Calculated properties

a learned potential, quasi-harmonic to first order, on a structure that the potential relaxed and DFT didn't gives Ba4Mo6O19 in I23 an orientationally averaged coefficient of linear thermal expansion α at room temperature from a machine-learned interatomic potential of 4.9 ppm/°C, an average linear CTE (300–1000 K, MLIP) of 5.8 ppm/°C, a Grüneisen parameter γ at room temperature (MLIP) of 0.73, a thermal pressure coefficient αK_T at room temperature (MLIP) of 1.60 MPa/K, a linear thermal expansion coefficient along the a axis at room temperature from a machine-learning potential of 4.9 ppm/°C and a linear thermal expansivity parallel to b at room temperature (machine-learned force field) of 4.9 ppm/°C.